## 2H-WS2 (space group P63/mmc), sheet, 4 layers
r²SCAN+D3(BJ) results
cleavage energy E_cl: 0.49 J/m²

## GaSb3Se4Te2 (space group Cm), two-dimensional (2D) nanosheet, 2 layers thick
r²SCAN+D3(BJ) results
cleavage energy E_cl: 0.33 J/m²

## PbO (space group P4/nmm), sheet, 1 layer
rVV10 results
cleavage energy E_cl: 0.44 J/m²

## ordered GaSe0.5S0.5 (space group P-3m1), two-dimensional (2D) nanosheet, 3 layers thick
PBE+D3(BJ) results
cleavage energy E_cl: 0.30 J/m²

## Bi3SbTe6 (space group Cm), two-dimensional (2D) nanosheet, 2 layers thick
PET-OMat-S+D3(BJ) (machine-learned potential) results
cleavage energy E_cl: 0.41 J/m²

## SbScSe2Te (space group R3m), two-dimensional (2D) nanosheet, 2 layers thick
PBE+D3(BJ) results
cleavage energy E_cl: 0.56 J/m²

## ordered Zr0.5Ti0.5Se2 (space group P2/m), two-dimensional (2D) nanosheet, 2 layers thick
PBE+D3(BJ) results
cleavage energy E_cl: 0.53 J/m²

## beta-hafnium nitride bromide (space group R-3m), two-dimensional (2D) nanosheet, 3 layers thick
PET-OMat-S+D3(BJ) (machine-learned potential) results
cleavage energy E_cl: 0.32 J/m²

## NbPdS6Ta (space group Cm), two-dimensional (2D) nanosheet, 2 layers thick
PBE+D3(BJ) results
cleavage energy E_cl: 0.54 J/m²

## Bi2SeTe2 (space group R3m), two-dimensional (2D) nanosheet, 2 layers thick
PET-MAD-S 1.6+D3(BJ) (machine-learned potential) results
cleavage energy E_cl: 0.36 J/m²

## CdCl2 (space group R-3m), sheet, 2 layers
LDA results
cleavage energy E_cl: 0.11 J/m²

## 4Hc-tantalum diselenide, two-dimensional (2D) nanosheet, 3 layers thick
PBE+D3(BJ) results
cleavage energy E_cl: 0.59 J/m²

## SSeZr (space group C2/m), two-dimensional (2D) nanosheet, layer number N = 1
PET-MAD-S 1.6+D3(BJ) (machine-learned potential) results
cleavage energy E_cl: 0.34 J/m²

## ordered GaTe0.5Se0.5 (space group R3m), two-dimensional (2D) nanosheet, layer number N = 1
LDA results
cleavage energy E_cl: 0.16 J/m²

## stannic oxide (SnO2) (space group P-3m1), two-dimensional (2D) nanosheet, layer number N = 1
SevenNet-l3i5+D3(BJ) (machine-learned potential) results
cleavage energy E_cl: 0.32 J/m²

## HfSe6TiZr (space group P312), two-dimensional (2D) nanosheet, layer number N = 1
PBE+D3(BJ) results
cleavage energy E_cl: 0.48 J/m²